DFT results

lithium rhenium oxide (Li<sub>2</sub>ReO<sub>3</sub>) (space group R-3c, no. 167) by DFT (r2SCAN) -> bulk modulus B<sub>0</sub> 173 GPa
CuMgVO4 (space group Cmcm) by DFT (r2SCAN) -> rms displacement u<sub>rms</sub> of V along [100] at T = 298 K 0.066 Å, rms displacement u<sub>rms</sub> of V along [010] at T = 298 K 0.066 Å, u<sub>rms</sub> of V along c at 298 K 0.070 Å, rms displacement u<sub>rms</sub> of O along [100] at T = 298 K 0.087 Å, rms displacement u<sub>rms</sub> of O along [010] at T = 298 K 0.086 Å, u<sub>rms</sub> of O along c at 298 K 0.083 Å
hafnium vanadium phosphide (HfVP) (space group P-62m, no. 189) by MACE-MPA-0 (machine-learned potential) -> frequency of the lowest Γ-point optical mode (negative values denote imaginary frequencies) 108.4 cm-1
NbNi2Si2 (space group I4/mmm) by SevenNet-l3i5 (machine-learned potential) -> frequency of the lowest Γ-point optical mode (negative values denote imaginary frequencies) 130.1 cm-1